{"formula": "InGaAs₂ (001) covered by Hf", "xc": "r²SCAN with HSE06 band edges", "remark": "this method failed a lab check: a barrier's change between two contacts on one III–V crystal; this method failed a lab check: a barrier's change between two nitrides or other such compounds on Si or Ge", "Schottky barrier height for electrons [eV]": -0.156, "Schottky barrier height for holes [eV]": 0.675}
{"formula": "CsRbNaAs", "sg": "P6₃mc, no. 186", "xc": "r²SCAN+rVV10", "electron density-of-states effective mass [m₀]": 0.17, "NC (300 K) [per cm³]": 1.8e+18, "energy separation to the next conduction band [eV]": 1.67, "mh [m₀]": 3.9, "density-of-states mass md* for holes [m₀]": 14, "NV (300 K) [per cm³]": 1.3e+21}
{"formula": "Nb₆FeNi", "sg": "I4/mmm, no. 139", "xc": "DFT-r2SCAN", "resistivity–mean free path product along the worst axis [×10⁻¹⁶ Ω m²]": 15.1}
{"formula": "Mg₃Zr₂TaN₆", "sg": "C2/m, no. 12", "xc": "DFT-r2SCAN", "elastic constant C11 [GPa]": 333, "elastic constant C12 [GPa]": 114, "elastic constant C13 [GPa]": 136, "elastic constant C22 [GPa]": 461, "elastic constant C23 [GPa]": 75.3, "elastic constant C33 [GPa]": 394}
{"formula": "Cu₂IrGa", "sg": "F4̄3m, no. 216", "xc": "DFT-r2SCAN", "Cu 3d partial density of states at the Fermi level per eV per Cu atom": 0.14, "Ir 5d partial density of states at the Fermi level per eV per Ir atom": 0.57, "Ga 4s partial density of states at the Fermi level per eV per Ga atom": 0.050, "Ga 4p partial density of states at the Fermi level per eV per Ga atom": 0.27}
{"formula": "K₃NiNp₂O₉", "sg": "P3̄m1, no. 164", "xc": "r²SCAN+U", "Ni-projected spin moment magnitude from a calculation with spin-orbit coupling [μB]": 1.68, "Np-projected spin moment magnitude from a calculation with spin-orbit coupling [μB]": 0.55}
{"formula": "CaPd₃Ga₅", "sg": "Cmcm, no. 63", "xc": "DFT-r2SCAN", "atomic volume [Å^3/atom]": 18}
{"formula": "Rb₂K₃AuP₂", "sg": "P6₃/mmc, no. 194", "xc": "r²SCAN+rVV10", "electron mass m* in the basal (ab) plane [m₀]": 0.38, "effective mass of electrons along the crystallographic c axis [m₀]": 0.26}